First-principles data

Within r2SCAN+U, Ba8Li2Mn2O24Te3W [R3m] is found to have a calculated density of 6.42 g/cm³ and an energy above the convex hull of competing phases of 26 meV/atom. Within r²SCAN, B2V3 [P4/mbm] is found to have a plasma energy ħω_p of 4.1 eV, a root-mean-square Fermi velocity of 0.45 ×10⁶ m/s, a DOS at E_F summed over both spin channels of 0.31 per eV per atom, an electron-phonon coupling strength of 0.18, a transport electron-phonon coupling constant of 0.18 and a phonon energy at which the cumulative transport electron-phonon coupling reaches half its total of 40 meV. FeHfSbO6 [P42nm] (at 600 K) was studied in r2SCAN+U, where its frequency at 50% cumulative lattice thermal conductivity for 100 nm grains equals 83 1/cm and its frequency at 90% cumulative lattice thermal conductivity for 100 nm grains equals 269 1/cm. Within HSE06, C6MoNb2TaTi2 [C2] is found to have a calculated energy band gap of 0.00 eV. SrZn(SeO4)2 [R-3] (at 300 K) was studied in r²SCAN, where its frequency at 50% cumulative lattice thermal conductivity for 100 nm grains equals 60 1/cm and its frequency at 90% cumulative lattice thermal conductivity for 100 nm grains equals 240 1/cm. AlIn3N6Sc2 [Cmmm] (on the lattice of Sc2Ga3AlN6) was studied in EV93, where its calculated energy band gap equals 1.99 eV. Within r²SCAN, Al2Ga2S7Sr2Te [Cm] (-2.4% uniaxial strain along [100]) is found to have an E(ε) − E(0) of 2.339 meV/atom and a uniaxial stress (+ tensile, − compressive) of -1.276 GPa. Within r2SCAN+rVV10, InK3S8U3 [R-3m] is found to have a formation energy per atom of -1.60 eV atom⁻¹. zincblende MgS was studied in HSE06, where its highest phonon frequency at q = 0 for the cell used in the calculation equals 344.2 1/cm. BaAu2SnTe4 [I222] was studied in r2SCAN+rVV10, where its EFG tensor eigenvalue V_zz for Ba equals -3.17 ×10²¹ V/m², its barium electric field gradient (EFG) asymmetry parameter equals 0.81, its Ba quadrupolar coupling constant C_Q (absolute value) equals 18.1 MHz, its highest pure quadrupole resonance frequency of barium equals 10.0 MHz, its EFG tensor eigenvalue V_zz for Sn equals -1.12 ×10²¹ V/m² and its tin electric field gradient (EFG) asymmetry parameter equals 0.88. Within HSE06, delafossite CuAlO2 [R-3m] is found to have a calculated energy band gap of 3.49 eV. The Zr–vacancy complex (Zr_La–V_O) in hexagonal La2O3 [P-3m1] was studied in PBE0, where its (+3/+2) level relative to the valence band maximum equals 4.42 eV and its (+2/+1) level relative to the valence band maximum equals 4.50 eV. the Cu2S3Si(100) surface [Cmc21] (top layer CuS, then SiS) was studied in r²SCAN, where its vertical relaxation of surface copper (negative towards the centre of the slab) equals -0.57 angstrom and its vertical relaxation of surface sulfur (negative towards the centre of the slab) equals 0.07 angstrom. Within r2SCAN+rVV10, Pt (111) on top of Cu2HgSiS4 (010) (remark: this method failed a lab check: work of separation) is found to have an interface separation energy of 1.48 J/m². Within r²SCAN, MgRhP [P-62m] is found to have a product of resistivity and electron mean free path along the least favourable axis of 101 ×10⁻¹⁶ Ω m². Cd2MgS3 [Cmc21] was studied in Boltzmann equation in r2SCAN+rVV10, where its fraction of the phonon thermal conductivity carried by interband tunneling at room temperature (r2SCAN BTE) equals 1.32 %, its κ_L,max/κ_L,min at room temperature (r2SCAN, BTE) equals 1.23, its lowest directional κ_L at room temperature (r2SCAN, phonon BTE) equals 5.64 W/(m K), its mean ratio of phonon line width to phonon frequency at room temperature (DFT-BTE, r2SCAN) equals 1.31 % and its direction-averaged lattice thermal conductivity κ_L at room temperature from dispersion-corrected r2SCAN equals 6.2 W/(m K).